Q: What does HSE06 give for a (101)-oriented surface of tetragonal Rh2PdZn3 [#123] (11.3 Å film)?
A: The N(E) within ~0.2 eV of EF is 0.283 states/eV per atom.

Task: estimate the r2SCAN result for Y3BeCrS7 [P63].
Answer: average volume of yttrium atoms by Bader partitioning 14.6 Å^3, average volume of beryllium atoms by Bader partitioning 2.0 Å^3, average volume of chromium atoms by Bader partitioning 9.4 Å^3 and average volume of sulfur atoms by Bader partitioning 26.4 Å^3